Calculated properties

* SrPtSi3 [I4mm]: GGA-PBEsol ρ(300 K) for 8 nm × 8 nm wire 35.7 μΩ cm
* Pd2HgZn [P4/mmm]: GGA-PBEsol ρ(300 K) for 8 nm × 8 nm wire 16.6 μΩ cm
* CsYHg2Cd2 [P-3m1]: GGA-PBEsol ρ(300 K) for 8 nm × 8 nm wire 68.3 μΩ cm
* PaRhGa2 [Cmcm]: GGA-PBEsol ρ(300 K) for 8 nm × 8 nm wire 51.5 μΩ cm